[r2SCAN meta-GGA] La2PtZn4Ge3 (P-4m2): volume-specific absorption cross-section σ_abs/V of a small sphere in H₂O (400–700 nm) = 12 μm²/μm³, volume-specific absorption cross-section σ_abs/V of a small sphere in H₂O (700–1350 nm) = 5.0 μm²/μm³
[r2SCAN meta-GGA] HfNiPtAl (F-43m): volume-specific absorption cross-section σ_abs/V of a small sphere in H₂O (400–700 nm) = 16 μm²/μm³, volume-specific absorption cross-section σ_abs/V of a small sphere in H₂O (700–1350 nm) = 9.8 μm²/μm³
[r2SCAN meta-GGA] Y3Ag2Ga4 (C2/m): volume-specific absorption cross-section σ_abs/V of a small sphere in H₂O (400–700 nm) = 17 μm²/μm³, volume-specific absorption cross-section σ_abs/V of a small sphere in H₂O (700–1350 nm) = 4.5 μm²/μm³
[r2SCAN meta-GGA] Ca4MgPd5 (P4/mmm): volume-specific absorption cross-section σ_abs/V of a small sphere in H₂O (400–700 nm) = 38 μm²/μm³, volume-specific absorption cross-section σ_abs/V of a small sphere in H₂O (700–1350 nm) = 4.2 μm²/μm³
[r2SCAN meta-GGA] SrPt3Ga4 (P4/mmm): volume-specific absorption cross-section σ_abs/V of a small sphere in H₂O (400–700 nm) = 26 μm²/μm³, volume-specific absorption cross-section σ_abs/V of a small sphere in H₂O (700–1350 nm) = 3.4 μm²/μm³
[r2SCAN meta-GGA] MgAgIn (P-6m2): volume-specific absorption cross-section σ_abs/V of a small sphere in H₂O (400–700 nm) = 7.6 μm²/μm³, volume-specific absorption cross-section σ_abs/V of a small sphere in H₂O (700–1350 nm) = 3.6 μm²/μm³
[r2SCAN meta-GGA] KPt5Ge2 (Immm): volume-specific absorption cross-section σ_abs/V of a small sphere in H₂O (400–700 nm) = 16 μm²/μm³, volume-specific absorption cross-section σ_abs/V of a small sphere in H₂O (700–1350 nm) = 5.1 μm²/μm³
[r2SCAN meta-GGA] YCu4Ag (F-43m): volume-specific absorption cross-section σ_abs/V of a small sphere in H₂O (400–700 nm) = 21 μm²/μm³, volume-specific absorption cross-section σ_abs/V of a small sphere in H₂O (700–1350 nm) = 7.4 μm²/μm³
[r2SCAN meta-GGA] Y5Rh4Ga (P4/mmm): volume-specific absorption cross-section σ_abs/V of a small sphere in H₂O (400–700 nm) = 21 μm²/μm³, volume-specific absorption cross-section σ_abs/V of a small sphere in H₂O (700–1350 nm) = 6.3 μm²/μm³
[r2SCAN meta-GGA] Sc4GeAs2P (P2/m): volume-specific absorption cross-section σ_abs/V of a small sphere in H₂O (400–700 nm) = 14 μm²/μm³, volume-specific absorption cross-section σ_abs/V of a small sphere in H₂O (700–1350 nm) = 9.1 μm²/μm³
[r2SCAN meta-GGA] Cu2Au (Pnma): volume-specific absorption cross-section σ_abs/V of a small sphere in H₂O (400–700 nm) = 28 μm²/μm³, volume-specific absorption cross-section σ_abs/V of a small sphere in H₂O (700–1350 nm) = 2.0 μm²/μm³
[r2SCAN meta-GGA] MnGe (P63/mmc): volume-specific absorption cross-section σ_abs/V of a small sphere in H₂O (400–700 nm) = 17 μm²/μm³, volume-specific absorption cross-section σ_abs/V of a small sphere in H₂O (700–1350 nm) = 6.6 μm²/μm³
[r2SCAN meta-GGA] LaPd4Cu (Cmmm): volume-specific absorption cross-section σ_abs/V of a small sphere in H₂O (400–700 nm) = 15 μm²/μm³, volume-specific absorption cross-section σ_abs/V of a small sphere in H₂O (700–1350 nm) = 4.5 μm²/μm³
[r2SCAN meta-GGA] Rh3PdSn2 (Pmc21): volume-specific absorption cross-section σ_abs/V of a small sphere in H₂O (400–700 nm) = 18 μm²/μm³, volume-specific absorption cross-section σ_abs/V of a small sphere in H₂O (700–1350 nm) = 4.2 μm²/μm³
[r2SCAN meta-GGA] BaMg2Au (Cmcm): volume-specific absorption cross-section σ_abs/V of a small sphere in H₂O (400–700 nm) = 21 μm²/μm³, volume-specific absorption cross-section σ_abs/V of a small sphere in H₂O (700–1350 nm) = 6.9 μm²/μm³
[r2SCAN meta-GGA] Cu5Au2Ga (I4/mmm): volume-specific absorption cross-section σ_abs/V of a small sphere in H₂O (400–700 nm) = 28 μm²/μm³, volume-specific absorption cross-section σ_abs/V of a small sphere in H₂O (700–1350 nm) = 1.7 μm²/μm³